Computed values

Task: estimate the r²SCAN with the coupling to phonons result for YNi$_{4}$In$_{6}$ (I-42m).
Answer: Sommerfeld coefficient γ in r2SCAN, with any correction for spin-orbit coupling 7.87 mJ/(mol K²)

Task: estimate the HSE06 result for KHgF (P4/nmm).
Answer: calculated band gap 1.53 eV

Task: estimate the PBEsol result for MgCdZn2O4 (Cmmm) (+0.75% shear strain between [010] and [001]).
Answer: lowest optical phonon at the zone centre (negative if imaginary) -77.91 cm⁻¹

Task: estimate the PBEsol result for Li$_{2}$InGaSe$_{4}$ (I-42m).
Answer: lowest optical phonon at the zone centre (negative if imaginary) 63.08 cm⁻¹

Task: estimate the r2SCAN result for ScWN3 (P21/m).
Answer: electron Frohlich coupling 0.911, electron polaron binding 68 meV, electron polaron mass 0.62 m_e, hole Frohlich coupling 1.13, hole polaron binding 84 meV and mean longitudinal polar phonon 75 meV

Task: estimate the r²SCAN+rVV10 result for a Sb(0001)/MgSiN$_{2}$(100) stack (remark: this method failed its lab check).
Answer: work of separation 0.71 J/m², work of adhesion (at most twice the metal's surface energy) 0.60 J/m² and contact angle 0 degrees

Task: estimate the r²SCAN with HSE06 band edges result for a N-for-S substitution in Cu$_{2}$HgSnSe$_{3}$S (Cm).
Answer: transition level above valence band (0/-1) 0.07 eV and transition level below conduction band (0/-1) 0.34 eV

Q: What does HSE06 give for Na$_{2}$In$_{2}$Se$_{3}$Te (C2)?
A: The mean distance from Na to its 4 nearest neighbours is 2.952 Å.

Task: estimate the r2SCAN result for Mg6IrRh2 (P-3m1).
Answer: volume 16.5 Å³/atom

Q: What does r2SCAN give for SrV$_{2}$O$_{6}$ (Pnma)?
A: The bulk modulus is 84 GPa.

Q: What does r²SCAN+rVV10 with HSE06 band edges give for a Pr-for-Mg substitution in MgTe (F-43m) (remark: further charges may be stable; 4f levels left out)?
A: The transition level above valence band (+1/0) is 2.48 eV and the transition level below conduction band (+1/0) is 0.85 eV.

Q: What does r2SCAN give for Y$_{2}$O$_{2}$Te (Fddd)?
A: The field gradient Vzz (Te) is 11.0 ×10²¹ V/m² and the field gradient's asymmetry (Te) is 0.94.